First-principles data

In the lab, B2S3 (P21/c) shows a formation enthalpy of -60.3 kcal/mol (298.15 K, crystalline). With r²SCAN+rVV10, we obtain for B2S3 (boron sulfide) [P21/c] a formation energy of -0.48 eV per atom.
With r2SCAN, we obtain for In4GaP4As [Imm2] a formation energy of -0.38 eV per atom.
When Mg(ClO4)2 (P21/c) is measured, the formation enthalpy is -588.3 kJ/mol (298 K). With r²SCAN+rVV10, we obtain for Mg(ClO4)2 [P21/c] a formation energy of -0.59 eV per atom.
Experiment gives Ag3Sn (Pmmn) a formation enthalpy of -16.8 kJ/mol (298 K). With r2SCAN, we obtain for Ag3Sn [Pm-3m] a formation energy of 0.04 eV per atom.
With r²SCAN+rVV10, we obtain for orthorhombic perovskite praseodymium indate a formation energy of -2.81 eV per atom.
With LDA, we obtain for Ga3AlPAs3 [Amm2] (remark: doubtful: it includes the strain energy of another functional's geometry) a formation energy of -0.36 eV per atom.
Calculations on LaCuSb [P63/mmc] with HSE06 yield a formation energy of -0.99 eV per atom.
With r²SCAN+rVV10, we obtain for (BBrCl2)(BCl3) [Pm] a formation energy of -1.07 eV per atom.